Calculated properties

formula  symmetry  case  theory  remark  result
cubic Pt(100) covered by cubic BN(110)  -  -  r²SCAN+rVV10  an idealized interface; this method failed its lab check  ion-clamped inverse interfacial capacitance C_i⁻¹ -1.6 m²/F; extra SiO₂-equivalent thickness with electronic screening only -0.6 Å
cubic Cu(111) covered by hexagonal Mo2GaC(0001)  -  -  r²SCAN+rVV10  -  work of separation 4.36 J/m^2; closest atomic contact across the interface 2.47 Å; interfacial contact potential -0.163 eV
Ho3AlC  Pm-3m  -  HSE06  -  electrical conductivity per relaxation time σ/τ of the undoped material at 300 K 18 ×10¹⁸ per Ω m s; electrical conductivity per relaxation time σ/τ of the undoped material at 600 K 21 ×10¹⁸ per Ω m s; electrical conductivity per relaxation time σ/τ of the undoped material at 900 K 25 ×10¹⁸ per Ω m s
F-43m SiGe(110) on F-43m InSb(110)  -  -  r²SCAN+rVV10 with HSE06 band edges  -  VBM of SiGe relative to InSb 0.428 eV
monoclinic K2CdZrO4  P2/m, #10  -  r2SCAN  -  nearest-neighbour Zr–O distance 2.11 Å; nearest-neighbour Cd–O distance 2.30 Å; nearest-neighbour K–O distance 2.62 Å
tetragonal LiPuOTe  P4/nmm, #129  -  r2SCAN  -  mean Li Bader volume 3.7 Å^3; mean Pu Bader volume 20.0 Å^3; mean O Bader volume 12.6 Å^3; mean Te Bader volume 45.4 Å^3
tetragonal LiNi4Zn8  I4/mmm, #139  (110) facet, treated as non-magnetic  r2SCAN  -  γ_surf 1.5 J/m^2
tetragonal FeCrTeO6  P42nm, #102  T = 300 K  r²SCAN+U  -  third-order force as a percentage of the second-order force for classical thermal displacements 13; four-phonon percentage of the total scattering rate of heat-carrying phonons 3; percentage of κ_lat carried by phonon coherences 1
tetragonal CsK2CdBr5  I4/mcm, #140  -  r²SCAN+rVV10  -  ΔE_f -1.7 eV/atom
monoclinic Rb2TmBiS4  P2/m, #10  -  r²SCAN+rVV10  -  per-atom electron population of the occupied S(3p) states 4.9; barycentre of the filled part of the S 3p band referenced to the valence band edge E_v -1.81 eV
tetragonal Mg2TiRu2  I4/mmm, #139  (001) facet, slab: large  RPBE  -  E_ads(H) from RPBE -0.49 eV; adsorption energy of CO calculated with the RPBE functional -1.35 eV; RPBE-calculated ΔE_ads(H) − ΔE_ads(CO) 0.86 eV
Mg8Ir2Zn  C2/m  -  r2SCAN  -  unscreened Drude plasma frequency ħω_p 4.34 eV; minimum unscreened plasma energy over polarizations 3.51 eV; energy of the lowest plasmon mode 13.09 eV; localized surface plasmon resonance quality factor −ε_1/ε_2 at 633 nm 0.32; solar absorptivity of the opaque material 34 %; light transmittance τ_v of a 10 nm layer 20 %
tetragonal Pr2MgGe2  P4/mbm, #127  -  r2SCAN  -  G 49.9 GPa; modulus of elasticity 121 GPa; lateral contraction ratio ν 0.21; crystallographic density D_x 5.98 g/cm³; bulk modulus of elasticity 68.4 GPa; universal anisotropy index (5G_V/G_R + K_V/K_R − 6) 0.73
monoclinic Sc3SbS  C2/c, #15  (101) facet  r2SCAN  -  electron work function 3.4 eV
orthorhombic MgNiCoO4  Imma, #74  -  r²SCAN+U  -  net magnetization 0.1 μ_B/atom
Pr3Au3Bi4  I-43d  -  r²SCAN+rVV10  -  G 39.5 GPa; modulus of elasticity 101 GPa; lateral contraction ratio ν 0.28; crystallographic density D_x 11.4 g/cm³; bulk modulus of elasticity 77.3 GPa; universal anisotropy index (5G_V/G_R + K_V/K_R − 6) 0.03